Calculated properties

AuBr(001) [P42/ncm] with an As2Se3(010) [P21/c] overlayer was studied in r²SCAN+rVV10, where its work per unit area to separate the interface into two free surfaces equals 0.24 J/m2, its minimum interfacial distance equals 3.50 Å and its interface dipole potential equals 0.04 eV. Within PET-OMat-S (machine-learned potential), a neutral Ta-on-Zr antisite in ZrTa2 (space group Fd-3m, No. 227) (24-atom cell, Zr-rich) is found to have a formation energy E_f of 0.19 eV. PuI2Br (space group Immm, No. 71) was studied in r²SCAN+rVV10 shifted to the HSE06 gap, where its refractive index along the a axis at 589 nm equals 2.14, its refractive index n along [010] at λ = 589 nm equals 1.99 and its index of refraction for c-polarized light (589 nm) equals 2.00. Within r2SCAN, Ag16Hg7RhSi8O32 (space group Cmm2, No. 35) is found to have a net spin moment of 0.00 μ_B/atom. KBa2UO5 (space group Immm, No. 71) was studied in HSE06, where its largest unsigned sphere-projected magnetic moment among uranium sites equals 0.88 Bohr magnetons. Sc4ZrO (space group C2/c, No. 15) was studied in r2SCAN, where its enthalpy of formation equals -1.05 eV/atom. Li2NpF8 (space group I4/mmm, No. 139) was studied in r2SCAN, where its convex hull distance ΔE_hull equals 144 meV per atom, its cohesive energy of the solid equals 4.43 eV/atom, its calculated density equals 5.00 g/cm^3 and its formation enthalpy with spin-orbit coupling equals -3.123 eV/atom. the PtS(101) [P42/mmc]/Rb2PaF7(20-1) [C2/c] heterojunction was studied in r²SCAN+rVV10 with HSE06 band edges, where its hole barrier from PtS into Rb2PaF7 equals 4.88 eV and its electron barrier from Rb2PaF7 into PtS equals 0.518 eV.